Computed values

| Crystal | Symmetry | Functional | Fermi-level density of states [per eV per atom] |
|---|---|---|---|
| Co₂ZrSiB | I4mm, no. 107 | r2SCAN | 0.49 |
| CuPt₃Mg₂ | Cmmm, no. 65 | r2SCAN | 0.28 |
| AuPt₂Hf | P4/mmm, no. 123 | r2SCAN | 0.26 |
| AuAg₄La₅ | P4/mmm, no. 123 | r2SCAN | 0.77 |
| NbNi8RhAl2 | P4/mmm | r2SCAN | 0.65 |
| Ag₅SbTe₆ | C2/m, no. 12 | r2SCAN+rVV10 | 0.50 |
| SnCo₈Sc₃ | P3m1, no. 156 | r2SCAN | 0.74 |
| Bi₂AuAgBa | P2₁/m, no. 11 | r2SCAN+rVV10 | 0.37 |
| CuSbSe₂ (copper antimony diselenide) | R3m, no. 160 | r2SCAN+rVV10 | 0.26 |
| FeVSc | Imma, no. 74 | r2SCAN | 0.51 |
| TiCr₂AlC₂ (chromium titanium aluminum carbide) | P6₃/mmc, no. 194 | r2SCAN | 0.37 |
| ZnNbTa₂ | P4/mmm, no. 123 | r2SCAN | 0.79 |
| Hf₂CaN₃ | Immm, no. 71 | r2SCAN | 0.32 |
| BaAsN | C2/m, no. 12 | r2SCAN+rVV10 | 0.43 |
| Mn₆Si₂B | P-62m, no. 189 | r2SCAN | 0.44 |
| Bi₂In₆Au | P2/m, no. 10 | r2SCAN+rVV10 | 0.36 |
| PtNi | Pmmn, no. 59 | r2SCAN | 1.11 |
| ScFe6Ge6 | Cmcm | r2SCAN | 0.38 |
| Ir₂Ni₂Co₃ | C2/m, no. 12 | r2SCAN | 0.74 |
| Au₄Cu₂La | I4/mmm, no. 139 | r2SCAN | 0.57 |
| ZrRuIr2 | P4/mmm | r2SCAN | 1.02 |
| Zr₂FeLaN₄ | Cmcm, no. 63 | r2SCAN | 0.41 |
| Ga₂Ag₂Y | P4/nmm, no. 129 | r2SCAN | 0.47 |
| GaAu₄Mn | P-1, no. 2 | r2SCAN | 0.30 |
| GaNi₂Ge₃ | C222₁, no. 20 | r2SCAN | 0.23 |
| GaAuBa₂N | P2₁/m, no. 11 | r2SCAN+rVV10 | 0.40 |
| Mn₂Si | Pnma, no. 62 | r2SCAN | 0.44 |
| TiAgAuZn | F-43m | r2SCAN | 0.46 |
| Co₆Nb₂Ta₅ | R-3m, no. 166 | r2SCAN | 0.99 |
| RhNi₃Rb₂F₁₂ | R-3m, no. 166 | r2SCAN+U | 0.45 |
| YScTeS | R3m | r2SCAN | 0.12 |
| IrFe₄Mo | F-43m, no. 216 | r2SCAN | 0.76 |